Simulation summary

* Au3ScO6 [P-1], F on O's site, site 2i at 0.24 0.69 0.15: r2SCAN with HSE06 band edges (remark: further charges may be stable) trap level E_t − E_v (+/0) 1.36 eV, trap depth E_c − E_t (+/0) 1.18 eV
* ThCuTlSe3 [Cmcm, orthorhombic], Tl vacancy defect: DD-RSH-CAM trap level E_t − E_v (0/-) 0.03 eV, trap depth E_c − E_t (0/-) 2.31 eV
* MgS2O7 [P-1], C on O's site, site 2i at 0.22 0.52 0.86: DD-RSH-CAM trap level E_t − E_v (-/2-) 8.90 eV, trap depth E_c − E_t (-/2-) 2.54 eV
* GaInS3 [Cmc2_1, orthorhombic], Ga-on-In antisite: r2SCAN+rVV10 with HSE06 band edges trap level E_t − E_v (2+/+) 0.05 eV, trap depth E_c − E_t (2+/+) 2.72 eV, trap level E_t − E_v (+/0) 0.25 eV, trap depth E_c − E_t (+/0) 2.52 eV
* SnCaSr [Pnma, orthorhombic], native Ca interstitial: DD-RSH-CAM (remark: further charges may be stable) trap level E_t − E_v (2+/+) 0.58 eV, trap depth E_c − E_t (2+/+) 0.03 eV, trap level E_t − E_v (+/0) 0.61 eV, trap depth E_c − E_t (+/0) 0.00 eV
* Al4Sc2Sr6O15 [C2, monoclinic], Li atom occupying a Sr lattice site, site 4c at 0.17 0.53 0.5: HSE trap level E_t − E_v (+/-) 0.91 eV, trap depth E_c − E_t (+/-) 4.87 eV
* BaAl4S7 [Pmn21], S on Al's site, site 4b at 0.25 0.18 0.42: DD-RSH-CAM (remark: further charges may be stable) trap level E_t − E_v (0/-) 1.76 eV, trap depth E_c − E_t (0/-) 3.16 eV, trap level E_t − E_v (-/3-) 2.93 eV, trap depth E_c − E_t (-/3-) 2.00 eV
* BaMg5As4 [P-3m1], K on Ba's site: DD-RSH-CAM trap level E_t − E_v (0/-) 0.01 eV, trap depth E_c − E_t (0/-) 1.47 eV
* SnSr2O4 [Cmce, orthorhombic], Al atom occupying a Sn lattice site: HSE trap level E_t − E_v (0/-) 1.07 eV, trap depth E_c − E_t (0/-) 3.53 eV
* monoclinic ZrO2, Sr-F pair (Sr_Zr–F_i): PBE0 (remark: Sr_Zr–F_i(0) can rearrange into a lower defect; the host may rearrange around Sr_Zr–F_i(0); Sr_Zr–F_i(-1) can rearrange into a lower defect; the host may rearrange around Sr_Zr–F_i(-1); Sr_Zr–F_i can rearrange into a lower defect) trap level E_t − E_v (0/-) 1.08 eV
* CdZn4Se5 [R3m], N on Se's site, site 3a at 0 0 0.64: HSE (remark: further charges may be stable) trap level E_t − E_v (0/-) 0.31 eV, trap depth E_c − E_t (0/-) 1.60 eV
* zincblende GaP [F-43m, cubic], O-S pair (O_P–S_P): HSE (remark: the host may rearrange around O_P–S_P(0)) trap level E_t − E_v (2+/0) 0.84 eV, trap depth E_c − E_t (2+/0) 1.39 eV